Calculations on Cu2MgSiSe4 (space group Pmn21) with HSE yield a computed E_gap of 2.11 eV. With HSE, we obtain for CaYb(CN2)Br2 (space group Cm) a computed E_gap of 3.08 eV. Calculations on NaSmS2 (space group R-3m) with GW (G0W0 from HSE06) (remark: 4f levels left out) yield a computed E_gap of 4.09 eV. Calculations on Lu3V8PO24 (space group P1) with HSE yield a computed E_gap of 2.54 eV. Calculations on Tl2ZrSe3 (space group P21/m) with HSE yield a computed E_gap of 0.84 eV. With GGA-PBEsol, we obtain for Zn2VO4 (space group C2/m) a computed E_gap of 0.00 eV. Calculations on Ir3Co (space group I4/mmm) (+2% uniaxial strain along [001]) with HSE yield a computed E_gap of 0.00 eV. Calculations on CuAl2Se3I (space group Cm) with HSE yield a computed E_gap of 2.39 eV.